Simulation summary

We ran hybrid DFT (HSE06) on RhCaF6 (0001) (space group #148) (outermost layer 3 F, subsurface Rh, from the bulk band edges) and found that its surface electron affinity is 8.0 eV. We ran DFT (r2SCAN) on ZnNi4Sc (space group #216) and found that its reflectance (450 nm) is 49 %, its reflectance (550 nm) is 62 %, its reflectance (633 nm) is 72 % and its reflectance (650 nm) is 74 %. When TiAl3-type Ga3Nb is calculated with r2SCAN + SOC (remark: The undoped crystal's own electrons and holes change the coefficient by 10 μV/K or more up to 10²¹ per cm³ at 300 K, up to 10²¹ at 600 K and up to 10²¹ at 900 K, and the second set's often at heavier doping and lower temperature too. Those values, of which some even have their sign reversed, hang on the overlap, and on giving electrons and holes the same relaxation time. HSE06 gives these bands no gap), the undoped Seebeck coefficient (300 K) is -4 μV/K, the undoped Seebeck coefficient (600 K) is 3 μV/K and the undoped Seebeck coefficient (900 K) is 7 μV/K. We ran r2SCAN+rVV10 shifted to the HSE06 gap on C8H20Cu4N2O18P4 (space group #2) and found that its refractive index at 589 nm (at 43° from c) is 1.62, its refractive index at 589 nm (at 17° from a) is 1.70 and its refractive index at 589 nm (at 43° from b) is 1.73.